Calculated properties

Q: What does r2SCAN give for Be2GeO4 (Cmc21)?
A: The theoretical density is 4.03 g/cm3 and the cohesive energy per atom is 5.62 eV per atom.
When Be2GeO4 (R-3) is measured, the density is 3.868 g/cm³.

Q: What does r2SCAN+rVV10 with HSE06 band edges give for an indium antisite on the aluminum site in InAl2As3 (Cc) (Wyckoff site 4a, (x, y, z) = (0.0, 0.25, 0.5), atomic chemical potentials minimizing the defect formation energy)?
A: The E_form (EF at midgap) is 0.06 eV.

Q: What does DSH give for pyrite FeS2 (Pa-3) (at 15 GPa)?
A: The computed Eg^dir is 2.556 eV.

Task: estimate the r2SCAN+U result for Ag3Ni2F7 (I4/mmm).
Answer: separation of the two highest valence bands in the VBM spin channel 0.00 eV